Simulation summary

BaSb₂S₄ (P2₁/c); r2SCAN+rVV10; mean phonon frequency (Ba) 80 cm-1; mean phonon frequency (Sb) 113 cm-1; mean phonon frequency (S) 208 cm-1